Computed values

crystal & symmetry & case & functional & remark & result \\
\hline
Zr₅SSe₉ & P3m1, no. 156 & (0001) in-plane biaxial strain of -3% & rVV10 & - & E(ε) − E(0) 19.49 meV/atom; average in-plane stress (σ_xx + σ_yy)/2 (tensile > 0) -4.063 GPa \\
La8Sn3Te4S & R-3m & - & r²SCAN+rVV10 & - & N(E_F) with SOC 0.34 per eV per atom \\
BiZrO₄(0 1 0) & P1̄, no. 2 & terminated by 2 O, with Bi beneath, from the bulk band edges & HSE06 hybrid DFT & - & E_vac − E_CBM 4.02 eV \\
metacinnabar (mercury sulfide) & - & (2 1 0) surface plane & r²SCAN+rVV10 & - & surface energy per unit area 0.41 J/m^2 \\
PbHgO2 & R-3m & (0001) surface, against: Si & r²SCAN+rVV10 & a learned potential puts a cut that couldn't be used 0.32 J/m² lower; the crystal distorts in a learned potential & surface ionization potential (semilocal DFT) 4.19 eV; surface electron affinity E_ea calculated with a semilocal XC functional 2.88 eV \\
C₂ZnN₂Se₂ & P2₁/c, no. 14 & - & HSE06+D3(BJ) & - & average electron effective mass 1.16 m_e \\
R-3m NaHoS2(10-14) on P-3m1 MgI2(01-11) & - & - & r²SCAN+rVV10 & - & W_sep 0.506 J/m^2; shortest nearest-neighbor distance across the interface 2.52 Å; interface dipole barrier -1.02 eV \\
W₄S₆TeSe & P1, no. 1 & - & r²SCAN+D3(BJ) & - & hole eff. mass (directional harmonic avg.) 0.758 m_e \\